[r²SCAN+rVV10] CuMo6Te6 in C2/m: Cu-3d N(EF) per eV per Cu atom = 0.34, Mo-4d N(EF) per eV per Mo atom = 0.24, Te-5s N(EF) per eV per Te atom = 0.005, Te-5p N(EF) per eV per Te atom = 0.38
[DFT (r2SCAN)] tetragonal LaAl4 intermetallic in #139: La-5d N(EF) per eV per La atom = 0.83, La-4f N(EF) per eV per La atom = 0.18, Al-3p N(EF) per eV per Al atom = 0.23
[DFT (r2SCAN)] YIrGe in P-62m: Y-4d N(EF) per eV per Y atom = 0.25, Ir-5d N(EF) per eV per Ir atom = 0.32, Ge-4s N(EF) per eV per Ge atom = 0.011, Ge-4p N(EF) per eV per Ge atom = 0.19
[DFT (r2SCAN)] monoclinic CeEuAu2 intermetallic in #11: Ce-5d N(EF) per eV per Ce atom = 1.09, Ce-4f N(EF) per eV per Ce atom = 0.40, Eu-5d N(EF) per eV per Eu atom = 0.67, Eu-4f N(EF) per eV per Eu atom = 0.53, Au-5d N(EF) per eV per Au atom = 0.045
[DFT (r2SCAN)] tetragonal LaHfIr intermetallic in #129: La-5d N(EF) per eV per La atom = 1.42, La-4f N(EF) per eV per La atom = 0.12, Hf-5d N(EF) per eV per Hf atom = 0.93, Ir-5d N(EF) per eV per Ir atom = 0.35
[DFT (r2SCAN)] monoclinic Pd3NiZr2HfAs4 in #6: Hf-5d N(EF) per eV per Hf atom = 0.14, Zr-4d N(EF) per eV per Zr atom = 0.26, Ni-3d N(EF) per eV per Ni atom = 0.17, Pd-4d N(EF) per eV per Pd atom = 0.067, As-4s N(EF) per eV per As atom = 0.005, As-4p N(EF) per eV per As atom = 0.067
[DFT (r2SCAN)] orthorhombic Sc8RuSn2 intermetallic in #71: Sc-3d N(EF) per eV per Sc atom = 0.85, Ru-4d N(EF) per eV per Ru atom = 0.20, Sn-5s N(EF) per eV per Sn atom = 0.009, Sn-5p N(EF) per eV per Sn atom = 0.12
[r²SCAN+rVV10] rhombohedral La7NBr12 in #148: La-5d N(EF) per eV per La atom = 0.83, La-4f N(EF) per eV per La atom = 0.089, N-2p N(EF) per eV per N atom = 0.009, Br-4p N(EF) per eV per Br atom = 0.033
[r²SCAN+rVV10] BiSb2Se4 in Cmcm: Bi-6s N(EF) per eV per Bi atom = 0.010, Bi-6p N(EF) per eV per Bi atom = 1.05, Sb-5s N(EF) per eV per Sb atom = 0.024, Sb-5p N(EF) per eV per Sb atom = 0.59, Se-4p N(EF) per eV per Se atom = 0.16
[DFT (r2SCAN)] tetragonal NiAu2Zn4 intermetallic in #139: Ni-3d N(EF) per eV per Ni atom = 0.50, Au-5d N(EF) per eV per Au atom = 0.079, Zn-3d N(EF) per eV per Zn atom = 0.009
[DFT (r2SCAN)] tetragonal TaNiPd2 intermetallic in #139: Ta-5d N(EF) per eV per Ta atom = 0.54, Ni-3d N(EF) per eV per Ni atom = 0.43, Pd-4d N(EF) per eV per Pd atom = 0.094
[DFT (r2SCAN)] orthorhombic zirconium tantalum phosphide (ZrTaP) in #62: Zr-4d N(EF) per eV per Zr atom = 0.62, Ta-5d N(EF) per eV per Ta atom = 0.52, P-3p N(EF) per eV per P atom = 0.087
[DFT (r2SCAN)] orthorhombic LiAu2 intermetallic in #63: Au-5d N(EF) per eV per Au atom = 0.054
[DFT (r2SCAN)] tetragonal scandium nickel gallium nitride (ScNiGaN) in #129: Sc-3d N(EF) per eV per Sc atom = 0.33, Ni-3d N(EF) per eV per Ni atom = 0.62, Ga-4s N(EF) per eV per Ga atom = 0.10, Ga-4p N(EF) per eV per Ga atom = 0.20, N-2p N(EF) per eV per N atom = 0.054
[DFT (r2SCAN)] monoclinic BaSrAg intermetallic in #12: Ba-5d N(EF) per eV per Ba atom = 1.20, Sr-4d N(EF) per eV per Sr atom = 0.93, Ag-4d N(EF) per eV per Ag atom = 0.039
[DFT (r2SCAN)] orthorhombic NbMn2Rh3 intermetallic in #65: Nb-4d N(EF) per eV per Nb atom = 0.80, Mn-3d N(EF) per eV per Mn atom = 0.17, Rh-4d N(EF) per eV per Rh atom = 0.37
[DFT (r2SCAN)] orthorhombic ScAg6Al6 intermetallic in #71: Sc-3d N(EF) per eV per Sc atom = 0.87, Ag-4d N(EF) per eV per Ag atom = 0.049, Al-3p N(EF) per eV per Al atom = 0.22
[DFT (r2SCAN)] Sc2Cu3Ag in P4mm: Sc-3d N(EF) per eV per Sc atom = 0.53, Cu-3d N(EF) per eV per Cu atom = 0.039, Ag-4d N(EF) per eV per Ag atom = 0.023
[DFT (r2SCAN)] tetragonal strontium gold zinc silicide (Sr2Au4Zn3Si) in #115: Sr-4d N(EF) per eV per Sr atom = 0.43, Au-5d N(EF) per eV per Au atom = 0.050, Zn-3d N(EF) per eV per Zn atom = 0.005, Si-3p N(EF) per eV per Si atom = 0.28
[DFT (r2SCAN)] Mg2Ru5GeSi2 in P4/mbm: Ru-4d N(EF) per eV per Ru atom = 0.73, Ge-4s N(EF) per eV per Ge atom = 0.011, Ge-4p N(EF) per eV per Ge atom = 0.14, Si-3p N(EF) per eV per Si atom = 0.11
[DFT (r2SCAN)] tetragonal Sc5NiGa4 intermetallic in #123: Sc-3d N(EF) per eV per Sc atom = 0.54, Ni-3d N(EF) per eV per Ni atom = 0.48, Ga-4s N(EF) per eV per Ga atom = 0.029, Ga-4p N(EF) per eV per Ga atom = 0.16
[DFT (r2SCAN)] Ti2MnRh in P4/mmm: Ti-3d N(EF) per eV per Ti atom = 0.16, Mn-3d N(EF) per eV per Mn atom = 0.11, Rh-4d N(EF) per eV per Rh atom = 0.20
[DFT (r2SCAN)] orthorhombic manganese silicide (Mn3Si) in #25: Mn-3d N(EF) per eV per Mn atom = 0.70, Si-3p N(EF) per eV per Si atom = 0.20
[DFT (r2SCAN)] orthorhombic La4Co2Cu intermetallic in #63: La-5d N(EF) per eV per La atom = 0.90, La-4f N(EF) per eV per La atom = 0.089, Co-3d N(EF) per eV per Co atom = 0.31, Cu-3d N(EF) per eV per Cu atom = 0.052
[DFT (r2SCAN)] monoclinic Ba2Pt2In3 intermetallic in #12: Ba-5d N(EF) per eV per Ba atom = 0.53, Pt-5d N(EF) per eV per Pt atom = 0.26, In-5s N(EF) per eV per In atom = 0.051, In-5p N(EF) per eV per In atom = 0.56
[DFT (r2SCAN)] orthorhombic barium lanthanum copper oxide (Ba2LaCu3O7) in #47: Ba-5d N(EF) per eV per Ba atom = 0.016, La-5d N(EF) per eV per La atom = 0.010, La-4f N(EF) per eV per La atom = 0.011, Cu-3d N(EF) per eV per Cu atom = 0.33, O-2p N(EF) per eV per O atom = 0.25
[DFT (r2SCAN)] orthorhombic tantalum carbide (Ta2C) in #62: Ta-5d N(EF) per eV per Ta atom = 0.24, C-2p N(EF) per eV per C atom = 0.026
[DFT (r2SCAN)] monoclinic MoRh6Ir2 intermetallic in #12: Mo-4d N(EF) per eV per Mo atom = 0.52, Rh-4d N(EF) per eV per Rh atom = 0.87, Ir-5d N(EF) per eV per Ir atom = 0.95
[r²SCAN+rVV10] tetragonal barium bismuth sulfide (Ba8Bi5S) in #82: Ba-5d N(EF) per eV per Ba atom = 0.25, Bi-6s N(EF) per eV per Bi atom = 0.005, Bi-6p N(EF) per eV per Bi atom = 1.25, S-3p N(EF) per eV per S atom = 0.045
[DFT (r2SCAN)] Nb8In in I4/mmm: Nb-4d N(EF) per eV per Nb atom = 0.94, In-5s N(EF) per eV per In atom = 0.032, In-5p N(EF) per eV per In atom = 0.27
[DFT (r2SCAN)] triclinic Ag3Ga2Sn2 intermetallic in #2: Ag-4d N(EF) per eV per Ag atom = 0.050, Ga-4s N(EF) per eV per Ga atom = 0.084, Ga-4p N(EF) per eV per Ga atom = 0.37, Sn-5s N(EF) per eV per Sn atom = 0.071, Sn-5p N(EF) per eV per Sn atom = 0.43
[DFT (r2SCAN)] orthorhombic CaRhSn2 intermetallic in #63: Ca-3d N(EF) per eV per Ca atom = 0.26, Rh-4d N(EF) per eV per Rh atom = 0.36, Sn-5s N(EF) per eV per Sn atom = 0.048, Sn-5p N(EF) per eV per Sn atom = 0.29